Simulation summary

## Tl3Th2PuTe6 (#12)
r2SCAN+rVV10 results
occupied Te 5p band centre relative to EF: -3.49 eV

## LaScSe2 (R3m)
r²SCAN results
occupied Se 4p band centre relative to EF: -4.64 eV